r2SCAN+rVV10 run on monoclinic Na2Al2Te3S (No. 5) finished: band centre from the valence band top (filled shells, S 3p) = -2.68 eV
r2SCAN+rVV10 run on amorphous Al–Zr–Hf–O–N (14.6 at.% Al, 13.9 at.% Zr, 10 at.% Hf, 44.9 at.% O and 16.6 at.% N) (remark: a learned potential made the glass) finished: density = 6.101 g/cm³, Young's modulus = 157.883 GPa, mean coordination of the cations = 5.552, mean bond length = 2.052 Å, formation energy = -2.931 eV/atom
r²SCAN run on orthorhombic SrPd5Sb2 (No. 71) finished: field gradient Vzz (Sr) = 2.63 ×10²¹ V/m², field gradient's asymmetry (Sr) = 0.88, quadrupole coupling size (Sr) = 19.4 MHz, highest NQR line (Sr) = 3.02 MHz, field gradient Vzz (Sb) = 15.5 ×10²¹ V/m², field gradient's asymmetry (Sb) = 0.84
r²SCAN run on hexagonal CaCoOS (No. 186) finished: mean Bader charge (Ca) = 1.56 e, mean Bader charge (Co) = 0.98 e, mean Bader charge (O) = -1.38 e, mean Bader charge (S) = -1.16 e
r2SCAN with spin–orbit coupling run on orthorhombic Sr2Bi3 (No. 52) (remark: The undoped crystal's own electrons and holes change the coefficient by 10 μV/K or more up to 10²¹ per cm³ at 300 K, up to 10²¹ at 600 K and up to 10²¹ at 900 K, and the second set's often at heavier doping and lower temperature too. Those values, of which some even have their sign reversed, hang on the overlap, and on giving electrons and holes the same relaxation time. r2SCAN can close a real gap. HSE06 gives these bands no gap) finished: undoped Seebeck coefficient (300 K) = -8 μV/K, undoped Seebeck coefficient (600 K) = -14 μV/K, undoped Seebeck coefficient (900 K) = -18 μV/K
HSE06 run on orthorhombic VPN3 (No. 38) finished: sizes of the largest moments within atomic spheres (V) = 0.86 μB
r2SCAN+U run on triclinic RbMn(PO4)2 (No. 2) finished: field gradient Vzz (Rb) = 3.74 ×10²¹ V/m², field gradient's asymmetry (Rb) = 0.28, quadrupole coupling size (Rb) = 12.1 MHz, highest NQR line (Rb) = 6.11 MHz, field gradient Vzz (Mn) = 1.89 ×10²¹ V/m², field gradient's asymmetry (Mn) = 0.82
HSE06+BSE run on rhombohedral Ge3AsO4F3 (No. 146) finished: binding energy of the lowest direct exciton = 1.010 eV, energy of the lowest bright exciton = 4.316 eV, refractive index at 589 nm with excitons = 2.015
r2SCAN+U+rVV10 run on triclinic CuFeCl5 (No. 2) finished: energy above hull = 95 meV/atom, density = 2.92 g/cm³
PBEsol run on Mo6IrSi (Pm-3), (210) surface finished: work function = 4.45 eV
r²SCAN run on tetragonal ScAg2Zn (No. 119) finished: mean Bader basin volume (Sc) = 11.4 Å³, mean Bader basin volume (Ag) = 20.5 Å³, mean Bader basin volume (Zn) = 17.4 Å³
r2SCAN with HSE06 band edges run on tetragonal BeAl2SiN4 (No. 121), Be antisite on the Al site (remark: further charges may be stable) finished: transition level above valence band (0/-1) = 1.42 eV, transition level below conduction band (0/-1) = 3.27 eV
r²SCAN run on Sc2Te (Pnma) finished: rms displacement at 298 K (Sc, a) = 0.091 Å, rms displacement at 298 K (Sc, b) = 0.098 Å, rms displacement at 298 K (Sc, c) = 0.087 Å, rms displacement at 298 K (Te, a) = 0.084 Å, rms displacement at 298 K (Te, b) = 0.080 Å, rms displacement at 298 K (Te, c) = 0.085 Å
r²SCAN run on SrYAlTiO6 (P42/n) finished: volume = 11.0 Å³ per atom
r²SCAN run on orthorhombic Ba4AgAuO6 (No. 63), at 5 GPa finished: longest distance from O to its first shell of neighbours = 2.108 Å, change in volume = -5.606 %
PET-MAD-S 1.6 (machine-learned potential) run on tetragonal InSc3Ag2 (No. 123) finished: formation energy = -0.36 eV per atom
HISS run on cubic K2HfTaO6 (No. 225), Ca incorporated on the K sublattice, 1 in 8 finished: density of states within about 0.4 eV of the Fermi level = 0.328 states/eV per atom
r²SCAN run on K2CdCr2O8·2H2O (P-1) finished: bulk modulus = 37 GPa
HSE06 run on CaMnSb2 (P4/nmm), (100) surface, 4.3 Å film (remark: not the ground state; doubtful) finished: spin polarisation near the Fermi level = -72.06 %
PBEsol run on GdScGe (I4/mmm), (100) surface, 8.4 Å film finished: magnetic moment = 2.68 μB per atom
r2SCAN+U run on cubic K2LaPuO6 (No. 225) finished: electrons per atom (filled shells, Pu 6d) = 1.7, band centre from the valence band top (filled shells, Pu 6d) = -2.86 eV, electrons per atom (filled shells, Pu 5f) = 4.7, band centre from the valence band top (filled shells, Pu 5f) = -1.68 eV, electrons per atom (filled shells, O 2p) = 4.6, band centre from the valence band top (filled shells, O 2p) = -1.65 eV
r2SCAN+U shifted to the HSE06 gap run on LiMnCrO4 (Imma) finished: theoretical onset above band gap = 0.42 eV, onset of direct absorption at 10 per μm = 3.33 eV, direct absorption at 589 nm = 0.00 per μm, efficiency of an ideal solar cell 0.5 μm thick by direct absorption = 4.0 %
r²SCAN run on KZn4(BO3)3 (P2/c), at 300 K finished: lattice thermal conductivity (b) = 1.2 W/(m K), lattice thermal conductivity (c) = 0.71 W/(m K)
r²SCAN run on monoclinic Ca23PdSn4O32 (No. 10), (1 0 0) slab finished: surface energy = 0.75 J/m²
r2SCAN+rVV10 with HSE06 band edges run on P2/c Lu2WO6(100) on I41/amd TiO2(112) finished: valence offset (film less substrate) = -0.220 eV, conduction offset (film less substrate) = 0.930 eV
SevenNet-l3i5 (machine-learned potential) run on CeTeF (P63/mmc) finished: elastic constant C44 = 32.15 GPa, Poisson's ratio (Hill average) = 0.247, longitudinal speed of sound in a polycrystal = 3.645 km/s, transverse speed of sound in a polycrystal = 2.114 km/s, elastic Debye temperature = 246.7 K
r2SCAN with spin–orbit coupling run on monoclinic Cu2GaAlSe2S2 (No. 5) finished: undoped Seebeck coefficient (900 K) = -558 μV/K
r²SCAN run on Cu2In (Fd-3m) finished: colour CIELAB (L*) = 87, colour CIELAB (a*) = 1, colour CIELAB (b*) = -1, colour CIELAB (C*) = 1
r²SCAN run on La5Ga (C2/m) finished: electrons per atom (filled shells, Ga 4p) = 1.9, band centre from the Fermi level (filled shells, Ga 4p) = -1.61 eV
r2SCAN+U+rVV10 run on Co5CrO12 (P-1) finished: nearest neighbours (Co–O) = 1.86 Å, nearest neighbours (Cr–O) = 1.88 Å
HSE06 with spin–orbit coupling run on In0.0625Al0.0625Ga0.875N/In0.1875Al0.4375Ga0.375N, pseudomorphic on Mg0.0625Zn0.9375O(0001) (remark: this method failed a lab check: barrier for holes) finished: hole barrier from the first layer into the second = 0.097 eV
r2SCAN+rVV10 run on monoclinic Rb3Dy2YS6 (No. 12) finished: volume = 26.9 Å³ per atom